Calculated properties

- NbW₃ (space group Immm, #71): SevenNet-0 (machine-learned potential) unit cell volume (Z = 2) 132.9 Å³
- cubic perovskite lead metastannate (space group Pm3̄m, #221): LDA unit cell volume 65.83 Å³, number of atoms in the cell 5